tetragonal VAgSb (P4/nmm, no. 129) by r2SCAN → main component Vzz of the EFG tensor at Sb -17.1 ×10²¹ V/m², EFG asymmetry parameter η at the Sb site 0.00, Sb quadrupolar coupling constant CQ (absolute value) 225 MHz, frequency of the uppermost Sb NQR line 67.4 MHz
monoclinic RhPdGe2 (P2_1/m, no. 11) by r2SCAN → N_4d(EF) of Rh in states/(eV·Rh atom) 0.44, N_4d(EF) of Pd in states/(eV·Pd atom) 0.27, N_4s(EF) of Ge in states/(eV·Ge atom) 0.046, N_4p(EF) of Ge in states/(eV·Ge atom) 0.23